Crystal, Space group, Theory, Result
Li5NCl2, R-3m, r2SCAN meta-GGA, conduction-band density-of-states effective mass 1.0 m0; effective conduction band density of states (300 K) 2.6e+19 cm^-3; gap to the next-higher conduction band 1.82 eV; mh* 1.5 m0; density-of-states mass md* for holes 4.2 m0; effective density of states in the valence band at 300 K 2.2e+20 cm^-3
VSn2RbF8, P-1, r2SCAN+U+rVV10, conduction-band density-of-states effective mass 11 m0; effective conduction band density of states (300 K) 9.1e+20 cm^-3; energy separation to the next conduction band of the same spin 1.50 eV; energy of the opposite-spin conduction band minimum above the CBM 1.22 eV; mh* 6.0 m0; density-of-states mass md* for holes 4.3 m0